Calculated properties

Zr2TiAg2 (Cmmm); DFT-r2SCAN; Zr 4d contribution to N(EF) in states per eV per Zr atom: 0.84; Ti 3d contribution to N(EF) in states per eV per Ti atom: 0.48; Ag 4d contribution to N(EF) in states per eV per Ag atom: 0.021
Nd6Pd13Zn4 (Im-3m); DFT-r2SCAN; Nd 5d contribution to N(EF) in states per eV per Nd atom: 0.59; Pd 4d contribution to N(EF) in states per eV per Pd atom: 0.098; Zn 3d contribution to N(EF) in states per eV per Zn atom: 0.006
monoclinic Pd3Au2In2 (C2/m); DFT-r2SCAN; Pd 4d contribution to N(EF) in states per eV per Pd atom: 0.28; Au 5d contribution to N(EF) in states per eV per Au atom: 0.11; In 5s contribution to N(EF) in states per eV per In atom: 0.12; In 5p contribution to N(EF) in states per eV per In atom: 0.37
tetragonal Fe3RhPt12 (P4/mmm); DFT-r2SCAN; Fe 3d contribution to N(EF) in states per eV per Fe atom: 0.47; Rh 4d contribution to N(EF) in states per eV per Rh atom: 1.61; Pt 5d contribution to N(EF) in states per eV per Pt atom: 0.89
cubic Ba4Se (Pm-3m); r²SCAN+rVV10; Ba 5d contribution to N(EF) in states per eV per Ba atom: 1.11; Se 4p contribution to N(EF) in states per eV per Se atom: 0.067
monoclinic Pd2Au3Bi4 (C2/m); DFT-r2SCAN; Pd 4d contribution to N(EF) in states per eV per Pd atom: 0.23; Au 5d contribution to N(EF) in states per eV per Au atom: 0.095; Bi 6s contribution to N(EF) in states per eV per Bi atom: 0.032; Bi 6p contribution to N(EF) in states per eV per Bi atom: 0.52
klockmannite CuSe (P63/mmc); DFT-r2SCAN; Cu 3d contribution to N(EF) in states per eV per Cu atom: 0.23; Se 4p contribution to N(EF) in states per eV per Se atom: 0.31
orthorhombic Mg13In3 (Amm2); DFT-r2SCAN; In 5s contribution to N(EF) in states per eV per In atom: 0.12; In 5p contribution to N(EF) in states per eV per In atom: 0.36
orthorhombic MnFe3B4 (Pmm2); DFT-r2SCAN; Mn 3d contribution to N(EF) in states per eV per Mn atom: 0.58; Fe 3d contribution to N(EF) in states per eV per Fe atom: 0.73; B 2p contribution to N(EF) in states per eV per B atom: 0.13
orthorhombic BaSr3Pd (Cmmm); r²SCAN+rVV10; Ba 5d contribution to N(EF) in states per eV per Ba atom: 0.81; Sr 4d contribution to N(EF) in states per eV per Sr atom: 0.52; Pd 4d contribution to N(EF) in states per eV per Pd atom: 0.037
Ca2In3Ga2 (C2/m); DFT-r2SCAN; Ca 3d contribution to N(EF) in states per eV per Ca atom: 0.42; In 5s contribution to N(EF) in states per eV per In atom: 0.099; In 5p contribution to N(EF) in states per eV per In atom: 0.37; Ga 4s contribution to N(EF) in states per eV per Ga atom: 0.035; Ga 4p contribution to N(EF) in states per eV per Ga atom: 0.35
cubic Ca3Co4Si4 (I-43m); DFT-r2SCAN; Ca 3d contribution to N(EF) in states per eV per Ca atom: 0.36; Co 3d contribution to N(EF) in states per eV per Co atom: 0.91; Si 3p contribution to N(EF) in states per eV per Si atom: 0.36
rhombohedral Sr3Pt7In2 (R-3m); DFT-r2SCAN; Sr 4d contribution to N(EF) in states per eV per Sr atom: 0.30; Pt 5d contribution to N(EF) in states per eV per Pt atom: 0.36; In 5s contribution to N(EF) in states per eV per In atom: 0.071; In 5p contribution to N(EF) in states per eV per In atom: 0.49
tetragonal ZrMnCo2Ir2Al2 (P-4m2); DFT-r2SCAN; Zr 4d contribution to N(EF) in states per eV per Zr atom: 0.15; Mn 3d contribution to N(EF) in states per eV per Mn atom: 0.23; Co 3d contribution to N(EF) in states per eV per Co atom: 0.18; Ir 5d contribution to N(EF) in states per eV per Ir atom: 0.16; Al 3p contribution to N(EF) in states per eV per Al atom: 0.10
SrEu2NpO6 (C2/m); r²SCAN+U; Sr 4d contribution to N(EF) in states per eV per Sr atom: 0.021; Eu 5d contribution to N(EF) in states per eV per Eu atom: 0.020; Eu 4f contribution to N(EF) in states per eV per Eu atom: 4.83; Np 6d contribution to N(EF) in states per eV per Np atom: 0.011; Np 5f contribution to N(EF) in states per eV per Np atom: 0.17; O 2p contribution to N(EF) in states per eV per O atom: 0.049
rhombohedral LaRhP2 (R-3m); DFT-r2SCAN; La 5d contribution to N(EF) in states per eV per La atom: 0.021; La 4f contribution to N(EF) in states per eV per La atom: 0.002; Rh 4d contribution to N(EF) in states per eV per Rh atom: 0.019; P 3p contribution to N(EF) in states per eV per P atom: 0.007
monoclinic Sc6Bi3As2Te (C2/m); DFT-r2SCAN; Te 5p contribution to N(EF) in states per eV per Te atom: 0.062
monoclinic Sr2GaGe6 (C2/m); DFT-r2SCAN; Sr 4d contribution to N(EF) in states per eV per Sr atom: 0.18; Ga 4s contribution to N(EF) in states per eV per Ga atom: 0.031; Ga 4p contribution to N(EF) in states per eV per Ga atom: 0.044; Ge 4s contribution to N(EF) in states per eV per Ge atom: 0.017; Ge 4p contribution to N(EF) in states per eV per Ge atom: 0.18
tetragonal NbNi9As2 (P4/mmm); DFT-r2SCAN; Nb 4d contribution to N(EF) in states per eV per Nb atom: 0.32; Ni 3d contribution to N(EF) in states per eV per Ni atom: 0.46; As 4s contribution to N(EF) in states per eV per As atom: 0.046; As 4p contribution to N(EF) in states per eV per As atom: 0.40
PbSe2 (I4/mcm); r²SCAN+rVV10; Pb 6s contribution to N(EF) in states per eV per Pb atom: 0.003; Pb 6p contribution to N(EF) in states per eV per Pb atom: 0.006; Se 4p contribution to N(EF) in states per eV per Se atom: 0.013
orthorhombic Y4Sb3Te (Pmmm); r²SCAN+rVV10; Y 4d contribution to N(EF) in states per eV per Y atom: 0.40; Sb 5s contribution to N(EF) in states per eV per Sb atom: 0.002; Sb 5p contribution to N(EF) in states per eV per Sb atom: 0.071; Te 5s contribution to N(EF) in states per eV per Te atom: 0.002; Te 5p contribution to N(EF) in states per eV per Te atom: 0.053
tetragonal Hf3Re2Tl (P4/mmm); DFT-r2SCAN; Hf 5d contribution to N(EF) in states per eV per Hf atom: 0.43; Re 5d contribution to N(EF) in states per eV per Re atom: 0.30; Tl 6s contribution to N(EF) in states per eV per Tl atom: 0.011; Tl 6p contribution to N(EF) in states per eV per Tl atom: 0.25
tetragonal Mg5Au4Zn (P4/mmm); DFT-r2SCAN; Au 5d contribution to N(EF) in states per eV per Au atom: 0.043; Zn 3d contribution to N(EF) in states per eV per Zn atom: 0.004
NaTl-type LiCd (Fd-3m); DFT-r2SCAN; Cd 4d contribution to N(EF) in states per eV per Cd atom: 0.004